Computed values

formula, space group, case, functional, remark, result
orthorhombic Sr2Si, Pnma, Si vacancy (V_Si), r²SCAN with HSE06 band edges, further charges may be stable, emission linewidth at 300 K for hole capture by the +1 charge state 0.21 eV
monoclinic BaBiBS4, C2/m, "S vacancy (V_S), site 4i at 0.34 0 0.95", r²SCAN with HSE06 band edges, -, emission linewidth at 300 K for hole capture by the -2 charge state 0.40 eV